DFT results

Q: What does r2SCAN+rVV10 give for NaOH·H2O (Pbca)?
A: The RMS atomic displacement (Na, a axis, 298 K) is 0.131 angstrom, the square root of the b-axis mean-square displacement of Na at 298 K is 0.149 angstrom, the rms displacement of Na along c at 298 K is 0.127 angstrom, the RMS atomic displacement (O, a axis, 298 K) is 0.136 angstrom, the square root of the b-axis mean-square displacement of O at 298 K is 0.157 angstrom and the rms displacement of O along c at 298 K is 0.129 angstrom.

Q: What does r²SCAN give for GaIr2Ta2Sb (I-42d)?
A: The rms displacement of Sb along c at 298 K is 0.059 angstrom and the r.m.s. amplitude of thermal vibration of Sb transverse to the c-axis at T = 298 K is 0.058 angstrom.

Q: What does r2SCAN+rVV10 give for InCl3 (C2/m)?
A: The RMS atomic displacement (In, a axis, 298 K) is 0.126 angstrom, the square root of the b-axis mean-square displacement of In at 298 K is 0.128 angstrom, the rms displacement of In along c at 298 K is 0.157 angstrom, the RMS atomic displacement (Cl, a axis, 298 K) is 0.150 angstrom, the square root of the b-axis mean-square displacement of Cl at 298 K is 0.151 angstrom and the rms displacement of Cl along c at 298 K is 0.159 angstrom.

Task: estimate the r²SCAN result for Li2CoGeS4 (Pc).
Answer: RMS atomic displacement (Li, a axis, 298 K) 0.147 angstrom, square root of the b-axis mean-square displacement of Li at 298 K 0.145 angstrom, rms displacement of Li along c at 298 K 0.142 angstrom, RMS atomic displacement (Co, a axis, 298 K) 0.106 angstrom, square root of the b-axis mean-square displacement of Co at 298 K 0.103 angstrom and rms displacement of Co along c at 298 K 0.104 angstrom